According to DFT (r2SCAN), BaYSi4N7 (space group P6_3mc) has an isochoric specific heat capacity (298 K) of 0.466 kJ/(kg K). At the r2SCAN+U level, MnO(SO4) (space group Pnma) shows an isochoric specific heat capacity (298 K) of 0.667 kJ/(kg K). At the r2SCAN+rVV10 level, Cs2BeCrS4 (space group Fddd) shows an isochoric specific heat capacity (298 K) of 0.387 kJ/(kg K). At the r2SCAN+rVV10 level, Zn5Te4Se (space group P3m1) shows an isochoric specific heat capacity (298 K) of 0.261 kJ/(kg K). According to r2SCAN+rVV10, wurtz-stannite AgCd2GaSe4 has an isochoric specific heat capacity (298 K) of 0.266 kJ/(kg K). At the r2SCAN+rVV10 level, spinel Y2CdSe4 (space group Fd-3m) shows an isochoric specific heat capacity (298 K) of 0.277 kJ/(kg K). At the DFT (r2SCAN) level, Ruddlesden-Popper Sr2TiO4 shows an isochoric specific heat capacity (298 K) of 0.499 kJ/(kg K). According to r2SCAN+rVV10, RbVP2S7 (space group C2) has an isochoric specific heat capacity (298 K) of 0.555 kJ/(kg K). At the DFT (r2SCAN) level, CuAuF4 (space group P-1) shows an isochoric specific heat capacity (298 K) of 0.389 kJ/(kg K). At the DFT (r2SCAN) level, SrSnTeO6 (space group P312) shows an isochoric specific heat capacity (298 K) of 0.388 kJ/(kg K). According to DFT (r2SCAN), Li2SiF6 (space group P321) has an isochoric specific heat capacity (298 K) of 1.07 kJ/(kg K). According to DFT (r2SCAN), ZnAl2Se2S2 (space group C2) has an isochoric specific heat capacity (298 K) of 0.451 kJ/(kg K). According to r2SCAN+rVV10, wurtz-stannite Ag2CdSnS4 has an isochoric specific heat capacity (298 K) of 0.321 kJ/(kg K). At the DFT (r2SCAN) level, ZrCuSiAs-type LaZnAsO shows an isochoric specific heat capacity (298 K) of 0.308 kJ/(kg K). At the r2SCAN+U level, Ca2TaWO6 (space group R3) shows an isochoric specific heat capacity (298 K) of 0.366 kJ/(kg K). At the DFT (r2SCAN) level, Dy2SnS5 (space group Pbam) shows an isochoric specific heat capacity (298 K) of 0.303 kJ/(kg K). According to r2SCAN+rVV10, Rb2S (space group Pnma) has an isochoric specific heat capacity (298 K) of 0.360 kJ/(kg K). According to r2SCAN+rVV10, Ba2ScAlS5 (space group Cmc21) has an isochoric specific heat capacity (298 K) of 0.402 kJ/(kg K). According to DFT (r2SCAN), Na6O(SO4)2 (space group Fm-3m) has an isochoric specific heat capacity (298 K) of 0.897 kJ/(kg K). According to r2SCAN+U, Mg6ZnMnO8 (space group P4/mmm) has an isochoric specific heat capacity (298 K) of 0.782 kJ/(kg K). According to DFT (r2SCAN), AmAsO4 (space group I4_1/a) has an isochoric specific heat capacity (298 K) of 0.292 kJ/(kg K). According to r2SCAN+U, TiWO4 (space group P2/m) has an isochoric specific heat capacity (298 K) of 0.382 kJ/(kg K). At the DFT (r2SCAN) level, Ba6Lu2W3O18 (space group R-3m) shows an isochoric specific heat capacity (298 K) of 0.292 kJ/(kg K). According to r2SCAN+rVV10, Y2Te5O13 (space group P-1) has an isochoric specific heat capacity (298 K) of 0.383 kJ/(kg K). At the DFT (r2SCAN) level, Mg2SiO4 (space group Fd-3m) shows an isochoric specific heat capacity (298 K) of 0.810 kJ/(kg K). At the DFT (r2SCAN) level, CuRhSiS4 (space group Imma) shows an isochoric specific heat capacity (298 K) of 0.461 kJ/(kg K). According to r2SCAN+rVV10, BaTe2F10 (space group C2/c) has an isochoric specific heat capacity (298 K) of 0.475 kJ/(kg K). At the DFT (r2SCAN) level, β-CaB4O7 shows an isochoric specific heat capacity (298 K) of 0.769 kJ/(kg K). According to DFT (r2SCAN), Ho2O2S (space group P-3m1) has an isochoric specific heat capacity (298 K) of 0.266 kJ/(kg K). At the DFT (r2SCAN) level, Sr2AlO3F (space group P4/nmm) shows an isochoric specific heat capacity (298 K) of 0.520 kJ/(kg K). At the r2SCAN+rVV10 level, La4N2Te2Se (space group C2/m) shows an isochoric specific heat capacity (298 K) of 0.225 kJ/(kg K). At the DFT (r2SCAN) level, KErW2O8 (space group C2/c) shows an isochoric specific heat capacity (298 K) of 0.321 kJ/(kg K).